DFT results

Within AMSET without the carriers' screening of phonons (r2SCAN's bands fitted to HSE06's, with spin-orbit coupling), orthorhombic LiGaSe2 is found to have a mobility of holes at 600 K by AMSET of 8 cm²/(V s), a peak power factor with holes at 600 K by AMSET of 4.5 μW/(cm K²), a Seebeck coefficient with 10¹⁹ holes per cm³ at 600 K by AMSET of 385 μV/K, a peak figure of merit with holes at 600 K for an assumed lattice of 0.22, a mobility of holes at 600 K by AMSET along the second-best axis of 6 cm²/(V s) and a rate at which polar phonons scatter holes in the pure crystal at 600 K of 213.6 per ps.
Within AMSET without the carriers' screening of phonons (r2SCAN's bands fitted to HSE06's, with spin-orbit coupling), Cu2ZnSiSe2S2 (space group C2) is found to have a mobility of holes at 600 K by AMSET of 16 cm²/(V s), a peak power factor with holes at 600 K by AMSET of 20.2 μW/(cm K²), a Seebeck coefficient with 10¹⁹ holes per cm³ at 600 K by AMSET of 461 μV/K, a peak figure of merit with holes at 600 K for an assumed lattice of 0.64, a mobility of holes at 600 K by AMSET along the second-best axis of 16 cm²/(V s) and a rate at which polar phonons scatter holes in the pure crystal at 600 K of 115.0 per ps.